1. monoclinic RbZnInAs₂ (C2/m, monoclinic): r²SCAN+rVV10 size of the Zn NMR quadrupolar coupling CQ 11.8 MHz, highest ν_NQR(Zn) 3.37 MHz, principal component of the electric field gradient at the indium site 15.2 ×10²¹ V/m², quadrupole asymmetry parameter for indium 0.11, size of the In NMR quadrupolar coupling CQ 284 MHz, highest ν_NQR(In) 47.2 MHz